Nb5KO8 (C2/m) | DFT (r2SCAN) | bulk modulus 130 GPa
Ga4Pt2Sr3 (C2/m) | DFT (r2SCAN) | bulk modulus 56 GPa
RhAgSe2 (R-3m) | PET-OMAD-S (machine-learned potential) | bulk modulus 83 GPa
LaRuSi3 (I4mm) | DFT (r2SCAN) | bulk modulus 120 GPa
LiMgPdSn-type GaNiFeMn | DFT (r2SCAN) | bulk modulus 137 GPa
Sn3TiS4Te4 (C2) | PET-MAD-S 1.6 (machine-learned potential) | bulk modulus 36 GPa
GeSi2S6 (Fdd2) | r2SCAN+rVV10 | bulk modulus 25 GPa
Pt2Pd6Mo (C2/m) | DFT (r2SCAN) | bulk modulus 218 GPa
Tl4AuDy5 (P4/mmm) | DFT-PBEsol | bulk modulus 69 GPa
fluorite neptunium(IV) oxide | DFT (r2SCAN) | bulk modulus 212 GPa; vs measured: bulk modulus 200 GPa
Zr2GeSiSe2 (P-4m2) | DFT-PBEsol | bulk modulus 120 GPa
GaCo8Hf3 (R3m) | DFT (r2SCAN) | bulk modulus 178 GPa
AuSrBaSb (F-43m) | DFT (r2SCAN) | bulk modulus 37 GPa
CoMnB (Fmmm) | DFT (r2SCAN) | bulk modulus 201 GPa
ordered Hf0.5Zr0.5S3 (Pm) | r2SCAN+rVV10 | bulk modulus 44 GPa
Na5NbO5 (C2/c) | DFT (r2SCAN) | bulk modulus 61 GPa